Simulation summary

1. Ac2I2Sb in P-3m1: rev-vdW-DF2 net magnetic moment 0.00 μB/formula unit
2. AsEuPZn2 in P3m1: DFT-PBE (remark: another spin order may be lower) net magnetic moment 6.98 μB/formula unit
3. InO6Sb3 in Pbca: r2SCAN+rVV10 net magnetic moment 0.00 μB/formula unit
4. Bi3InS6 in R3m: rev-vdW-DF2 net magnetic moment 0.00 μB/formula unit
5. β-chromium(II) diphosphate: DFT-r2SCAN (remark: not the ground state) net magnetic moment 8.00 μB/formula unit
6. Cs2RhF5 in P4/mmm: SCAN+rVV10 net magnetic moment 0.00 μB/formula unit
7. Cs2SrF4 in I4/mmm: r2SCAN+rVV10 net magnetic moment 0.00 μB/formula unit
8. Fe7Ge6Sc4 in Im-3m: DFT-r2SCAN net magnetic moment 8.34 μB/formula unit
9. MnNa6O4 in P63mc: r2SCAN+U net magnetic moment 5.00 μB/formula unit
10. BiSe4V in P-6m2: optB88-vdW (remark: another spin order may be lower) net magnetic moment 0.98 μB/formula unit
11. PdS2 in P21/c: r2SCAN+rVV10 net magnetic moment 0.00 μB/formula unit
12. BaCuRbSe4Sn in I-4: DFT-HSE06 net magnetic moment 0.00 μB/formula unit
13. HfPr3Sb5 in P63/mcm: r2SCAN+rVV10 (remark: 4f moments left out) net magnetic moment 0.00 μB/formula unit
14. Ba4O15Ta7 in P4/mmm: DFT-r2SCAN net magnetic moment 0.00 μB/formula unit
15. Cr4Ni3Pd2Pt in P4mm: DFT-PBEsol (remark: not the ground state; doubtful) net magnetic moment 1.05 μB/formula unit
16. Ce6MgSn in P4/mmm: PBEsol+SOC (remark: another spin order may be lower) net magnetic moment 3.72 μB/formula unit